DFT results

## Sc4ZrCo5 (P4/mmm, no. 123)
r2SCAN meta-GGA results
mean imaginary part of the interband dielectric function from 800 to 2500 nm: 17

## ordered Sc3GeTe1.5S0.5 (C2/m, no. 12)
r2SCAN meta-GGA results
mean imaginary part of the interband dielectric function from 800 to 2500 nm: 8.2

## Sc4AuZnGa2 (R-3m, no. 166)
r2SCAN meta-GGA results
mean imaginary part of the interband dielectric function from 800 to 2500 nm: 25

## Sc3AlSi2 (Immm, no. 71)
r2SCAN meta-GGA results
mean imaginary part of the interband dielectric function from 800 to 2500 nm: 23

## Nb4BBi2 (I4/m, no. 87)
r2SCAN meta-GGA results
mean imaginary part of the interband dielectric function from 800 to 2500 nm: 34

## YPd2Ga3 (P6/mmm, no. 191)
r2SCAN meta-GGA results
mean imaginary part of the interband dielectric function from 800 to 2500 nm: 25

## NbRu4Ga3 (Pmmm, no. 47)
r2SCAN meta-GGA results
mean imaginary part of the interband dielectric function from 800 to 2500 nm: 18

## Sc5TeSe5 (C2/m, no. 12)
r2SCAN meta-GGA results
mean imaginary part of the interband dielectric function from 800 to 2500 nm: 8.0

## LaRh3As (I4mm, no. 107)
r2SCAN meta-GGA results
mean imaginary part of the interband dielectric function from 800 to 2500 nm: 43

## LaPtIn (Pnma, no. 62)
r2SCAN meta-GGA results
mean imaginary part of the interband dielectric function from 800 to 2500 nm: 42

## Y3RhIn2Al3 (P-62m, no. 189)
r2SCAN meta-GGA results
mean imaginary part of the interband dielectric function from 800 to 2500 nm: 26

## Ca3Cu2Sn4 (C2/m)
r2SCAN meta-GGA results
mean imaginary part of the interband dielectric function from 800 to 2500 nm: 15

## Pd2Pt3In2 (C2/m)
r2SCAN meta-GGA results
mean imaginary part of the interband dielectric function from 800 to 2500 nm: 33

## NbCuZn11 (C2/m, no. 12)
r2SCAN meta-GGA results
mean imaginary part of the interband dielectric function from 800 to 2500 nm: 38

## Ba2Pd6InBi (C2/m, no. 12)
r2SCAN meta-GGA results
mean imaginary part of the interband dielectric function from 800 to 2500 nm: 26

## BaPd2As (I4_1/amd, no. 141)
r2SCAN+rVV10 results
mean imaginary part of the interband dielectric function from 800 to 2500 nm: 13